{"compound": "Ba₂MoO₅", "space_group": "Pna2₁, #33", "method": "r2SCAN", "field gradient Vzz (Mo) [×10²¹ V/m²]": 17.8, "field gradient's asymmetry (Mo)": 0.04, "quadrupole coupling size (Mo) [MHz]": 9.46, "highest NQR line (Mo) [MHz]": 2.84}
{"compound": "Cu2InAlTeSe3", "space_group": "P1", "method": "PBEsol", "computed smallest direct gap [eV]": 0.285}
{"compound": "AgCdInSe₃", "space_group": "Cm, #8", "method": "r²SCAN+SOC", "remark": "The undoped crystal's own electrons and holes change the coefficient by 10 μV/K or more up to 10¹⁸ per cm³ at 300 K, up to 10¹⁹ at 600 K and up to 10²⁰ at 900 K, and the second set's often at heavier doping and lower temperature too. Those values, of which some even have their sign reversed, hang on the gap, and on giving electrons and holes the same relaxation time. r2SCAN usually makes a gap too narrow. HSE06 gives these bands a gap of 0.71 eV", "undoped Seebeck coefficient (third, 300 K) [μV/K]": -346, "undoped Seebeck coefficient (third, 600 K) [μV/K]": -213, "undoped Seebeck coefficient (third, 900 K) [μV/K]": -181}
{"compound": "LiNaTaNbSe₆", "space_group": "Amm2, #38", "system": "2 + 2 superlattice", "method": "HSE06@PBE", "computed band gap [eV]": 1.8}
{"compound": "Al₅P₃Se₃", "space_group": "Pmm2, #25", "method": "r2SCAN", "shear modulus [GPa]": 34.7, "Young's modulus [GPa]": 87.4, "Poisson ratio": 0.26, "density [g/cm³]": 3.11, "hydrostatic bulk modulus [GPa]": 60.5, "universal anisotropy index": 0.98}
{"compound": "Ti₂NbSi", "space_group": "P4₂/n, #86", "system": "(310) slab", "method": "PBEsol", "surface energy [J/m2]": 2.4}
{"compound": "Na₂Ni(PO₄)F", "space_group": "P2₁/c, #14", "method": "r²SCAN+U", "mean Bader charge (Na) [e]": 0.89, "mean Bader charge (Ni) [e]": 1.42, "mean Bader charge (P) [e]": 3.87, "mean Bader charge (O) [e]": -1.57, "mean Bader charge (F) [e]": -0.81}
{"compound": "BaO₂(001) (I4/mmm)/Cs₂PbCl₆(100) (Fm3̄m) interface", "method": "r²SCAN+rVV10 with HSE06 band edges", "valence offset (film less substrate) [eV]": 1.49, "conduction offset (film less substrate) [eV]": 2.93}
{"compound": "Ag₂CuTiO₄", "space_group": "P2/m, #10", "method": "r²SCAN+U", "bulk modulus [GPa]": 130}
{"compound": "GeAs₂O₄", "space_group": "P2₁/c, #14", "system": "interstitial As (Asᵢ)", "method": "HSE06", "remark": "further charges may be stable", "transition level above valence band (+3/+2) [eV]": 0.66, "transition level below conduction band (+3/+2) [eV]": 3.32, "transition level above valence band (+2/+1) [eV]": 1.24, "transition level below conduction band (+2/+1) [eV]": 2.74, "transition level above valence band (+1/0) [eV]": 1.56, "transition level below conduction band (+1/0) [eV]": 2.42}
{"compound": "FeAu₂InO₆", "space_group": "C2/c, #15", "method": "HSE06", "computed band gap [eV]": 2.3}
{"compound": "Ca₃ZnON₂", "space_group": "P4/mmm, #123", "method": "r2SCAN", "bulk modulus [GPa]": 96}